Calculations on Al₃RhRu₂ (P3̄m1, trigonal) with PBE yield a unit cell volume of 81.06 Å³, a number of atoms in the cell of 6 and a volume per atom of 13.51 Å³.
Calculations on In₄La (Imma, orthorhombic) with r2SCAN yield a unit cell volume of 534.4 Å³ and a number of atoms in the cell of 20.
Calculations on Nb₁₅NaN₁₆ (Fmm2, orthorhombic) with r2SCAN yield a unit cell volume of 1364 Å³, a number of atoms in the cell of 128 and a volume per atom of 10.66 Å³.
With r2SCAN, we obtain for TlGa₅O₆H₆F₁₂ (P1̄, triclinic) a unit cell volume of 289.8 Å³, a number of atoms in the cell of 30 and a volume per atom of 9.660 Å³.